DFT results

r2SCAN+rVV10 run on F-43m ZnTe (110)/Imma Zn2SnO4 (010) [spinel (110)] finished: W_sep = 1.16 J/m^2, shortest distance across the interface = 1.97 Å, interface dipole Δ = 0.559 eV
r²SCAN run on Fe3Au5 in P2/m, no. 10 (remark: not the ground state) finished: mean atomic volume = 16.0 Å³ per atom
r²SCAN run on Ca3Ge2P4 in P21/c finished: mean Ca Bader volume = 14.1 Å^3, mean Ge Bader volume = 16.7 Å^3, mean P Bader volume = 32.1 Å^3
r2SCAN+D3(BJ)-ATM run on CaZnVO4 in Imma, no. 74 finished: net spin moment = 0.14 μB per atom
r²SCAN run on CaLaMgNbO6 in Cm (remark: signs depend on the cell's orientation) finished: electronic contribution to the electro-optic coefficient r62 = -0.57 pm/V, electronic contribution to the electro-optic coefficient r42 = -0.29 pm/V, electronic contribution to the electro-optic coefficient r21 = -0.58 pm/V, electronic contribution to the electro-optic coefficient r33 = 0.46 pm/V, electronic contribution to the electro-optic coefficient r23 = -0.29 pm/V, electronic contribution to the electro-optic coefficient r51 = -0.41 pm/V
r2SCAN+rVV10 shifted to the HSE06 gap run on CsRbInBr3 in Cmmm, no. 65 finished: n∞ = 2.02, electronic contribution to the dielectric constant = 4.09, n(589 nm) = 1.99, birefringence Δn at long wavelengths = 0.184, refractive-index anisotropy at 589 nm = 0.254, direct optical absorption onset E_onset at 1 μm⁻¹ = 1.42 eV
HISS run on HfTiSi in P-62m, no. 189 finished: mean atomic volume = 16.9 Å³ per atom
HSE06 run on orpiment (As2S3), native As interstitial (remark: further charges may be stable; From another starting structure this defect rearranged the whole cell, so a lower form exists, its energies are upper limits, and its levels may be wrong) finished: E(+3/+2) - E_VBM = 0.57 eV, E_CBM - E(+3/+2) = 2.15 eV, E(+2/+1) - E_VBM = 0.62 eV, E_CBM - E(+2/+1) = 2.10 eV, E(+1/0) - E_VBM = 2.53 eV, E_CBM - E(+1/0) = 0.19 eV